Simulation summary

At the PBE0 level, K2NiF4-type Ca2SiO4 (+2% biaxial strain parallel to (100)) shows a calculated lowest direct band-gap energy E_dir of 7.632 eV, an energy relative to the unstrained structure of 8.340 meV atom⁻¹ and an average in-plane stress (σ_xx + σ_yy)/2 (tensile > 0) of 6.101 GPa. At the DFT (r2SCAN) level, Mo2NiRu (#123) shows a C11 of 364 GPa, a C12 of 263 GPa, a C13 of 208 GPa, a C33 of 426 GPa, a C44 of 165 GPa and a C66 of 206 GPa. At the r²SCAN+rVV10 shifted to the HSE06 gap level, KAgTiBr6 (#163) shows a long-wavelength limit of the optical refractive index n_∞ of 2.09, an optical permittivity ε_opt of 4.37, a refractive index n (λ = 589 nm) of 2.74, a long-wavelength refractive-index anisotropy of 0.112, a birefringence at 589 nm of 0.707 and a direct absorption edge (α = 1 μm⁻¹) of 2.09 eV. At the PET-OMat-S (machine-learned potential) level, Ti2Nb2AgCu5 (#99) shows a lowest ω_opt(Γ) (< 0 if imaginary) of 47.12 cm⁻¹. At the DFT (r2SCAN) level, ZrSnSb (Fddd) shows a Fermi-level density of states g(E_F) in the presence of SOC of 0.48 per eV per atom. According to r²SCAN+rVV10, AlSiOxNy glass (Al:Si = 94:6, O:N = 72:28) (remark: a learned potential made the glass) has a harmonic lattice specific heat C_V at 100 K of 0.208 J g⁻¹ K⁻¹, a harmonic lattice specific heat C_V at 150 K of 0.379 J g⁻¹ K⁻¹, a harmonic lattice specific heat C_V at 200 K of 0.535 J g⁻¹ K⁻¹, a harmonic lattice specific heat C_V at 250 K of 0.666 J g⁻¹ K⁻¹, a harmonic lattice specific heat C_V at 300 K of 0.771 J g⁻¹ K⁻¹ and a harmonic lattice specific heat C_V at 400 K of 0.917 J g⁻¹ K⁻¹. According to r²SCAN+rVV10 shifted to the HSE06 gap, C8H24Cl4N2Pd (#136) has a direct absorption edge (α = 1 μm⁻¹) of 4.58 eV, a calculated optical absorption onset relative to E_g of 1.13 eV, a direct absorption edge (α = 10 μm⁻¹) of 4.69 eV, a direct absorption coefficient at 589 nm of 0.00 per μm and a photovoltaic efficiency limit of a 0.5 μm film from direct optical transitions of 0.2 %. At the DFT (r2SCAN) level, CaTiSi2O7 (#5) shows a modulus of the titanium nuclear quadrupole coupling e²Qq/h of 20.5 MHz, a highest pure quadrupole resonance frequency of titanium of 4.38 MHz, a main component V_zz of the EFG tensor at Si of -2.38 ×10²¹ V/m² and an asymmetry parameter η of the Si EFG tensor of 0.86. At the DFT (r2SCAN) level, Na2CeNpN4 (#10) shows a net magnetic moment μ of 0.00 Bohr magnetons per atom. According to r²SCAN+rVV10, monolayer PtSe2 on TaN(100) (remark: the sheet didn't stay whole) has an interface distance d of 2.586 Å, a work function Φ of the contact of 3.138 eV and a vacuum level shift on adding the 2D layer of 1.700 eV. At the DFT (r2SCAN) level, NdMnSbO (#129) (at a temperature of 300 K) shows an intragrain lattice thermal conductivity along a for a grain size of 100 nm of 5.4 W m⁻¹ K⁻¹, a lattice thermal conductivity κ_L of an individual 100 nm crystallite along the b axis of 5.4 W m⁻¹ K⁻¹ and a κ_L along c in a single 100 nm grain of 1.6 W m⁻¹ K⁻¹. According to HSE06 + SOC, Tl2CdGeTe4 (#121) has a σ/τ (undoped, 300 K) of 2.1e-05 ×10¹⁸ per Ω m s, a σ/τ (undoped, 600 K) of 0.019 ×10¹⁸ per Ω m s and a σ/τ (undoped, 900 K) of 0.23 ×10¹⁸ per Ω m s.